compound & symmetry & method & result \\
\hline
orthorhombic Sc4CSeS2 & Cccm, orthorhombic & r2SCAN+D3(BJ)-ATM & cell volume V (32 atoms) 547.8 Å³; volume per atom 17.12 Å³ \\
PtAuSn8 & C222 & GGA-PBE & conventional cell volume (Z = 2) 512.0 Å³ \\
TaTiMo2P4 & Pmm2 & HSE & unit cell volume (Z = 1) 117.2 Å³ \\
rhombohedral ScZnTlSe3 & R3m, rhombohedral & r²SCAN & cell volume (hexagonal axes) 453.6 Å³; number of formula units Z 3 \\
orthorhombic Pd2NiTe2 & Ibam, orthorhombic & r²SCAN & unit cell volume (20 atoms) 373.6 Å³ \\
rhombohedral Co2Np & R-3m, rhombohedral & LDA & unit cell volume (hexagonal axes) 226.2 Å³; number of atoms in the cell 18 \\
monoclinic Ag2BaSiSe2Te2 & C2, monoclinic & HSE & volume of the unit cell 474.2 Å³; number of formula units Z 2 \\
cubic NiFe3Si & P213, cubic & r²SCAN & unit cell volume 231.2 Å³; number of atoms in the cell 20 \\
ZrGe3O8 & P2/m & LDA & unit cell volume 120.3 Å³; number of formula units Z 1; volume per atom 10.02 Å³ \\
Sr2Mg(BO3)2 & C2/m & r2SCAN+rVV10 & unit cell volume 245.7 Å³; number of formula units Z 2 \\
hexagonal CoTaGe & P63mc, hexagonal & SOGGA11 & unit-cell volume 91.47 Å³; number of formula units Z 2 \\
orthorhombic Ir2Mg3P2 & Immm, orthorhombic & r²SCAN & cell volume V (14 atoms) 236.0 Å³ \\
orthorhombic MoCsO2F3 & Imma, orthorhombic & HSE & unit cell volume (Z = 4) 537.3 Å³ \\
tetragonal ZnMgS2 & I-42d, tetragonal & GGA-PBEsol & unit cell volume 332.8 Å³; number of atoms in the cell 16; volume per atom 20.80 Å³ \\
trigonal SrSiNbVO8 & P3, trigonal & LDA+U & volume of the unit cell (Z = 1) 162.6 Å³ \\
ZrRu2Si & Fm-3m & r²SCAN & cell volume V 236.1 Å³; number of formula units Z 4 \\